Computed values

formula & symmetry & method & remark & total magnetic moment [μB per formula unit] \\
\hline
IrSbS$_{3}$ & Pnma & r²SCAN & - & 0.00 \\
CrNiF$_{6}$ & R-3 & MGGAC & - & 0.00 \\
NiPd$_{6}$Ca$_{3}$P$_{4}$ & C2/m & GGA-PBE & - & 0.00 \\
Al$_{16}$HgBa$_{7}$O$_{32}$ & P1 & r²SCAN & - & 0.00 \\
BeInAlTe4 & I-4 & r²SCAN & - & 0.00 \\
NbRuCo4 & F-43m & r²SCAN & - & 7.44 \\
langbeinite-type Be$_{3}$Mg$_{2}$K$_{2}$F$_{12}$ & - & r²SCAN & - & 0.00 \\
Ca2CdP2 & Cmc21 & r2SCAN+rVV10 & - & 0.00 \\
Hf$_{2}$AcN$_{3}$ & P6$_{3}$/mmc & r²SCAN & - & 0.00 \\
BiPrSe$_{3}$ & Cmcm & GGA-PBEsol & another spin order may be lower & 2.0 \\
ThAuAs & Pnma & r2SCAN+rVV10 & - & 0.00 \\
Ga$_{3}$Ir$_{3}$P$_{4}$ & Im-3m & r²SCAN & - & 0.00 \\